* bcc niobium metal: ADP (force field) unit cell volume 35.45 Å³, number of atoms in the cell 2
* scheelite zirconium orthogermanate: MACE-MPA-0 (machine-learned potential) cell volume (Z = 4) 260.9 Å³, volume per atom 10.87 Å³